When monoclinic Y4RuPd intermetallic (No. 15) is calculated with r2SCAN, the unit cell volume is 615.6 Å³ and the number of atoms in the cell is 24.
When monoclinic Ag2HgPbSTe3 (No. 8) is calculated with r2SCAN, the conventional cell volume (Z = 2) is 515.3 Å³ and the volume per atom is 32.21 Å³.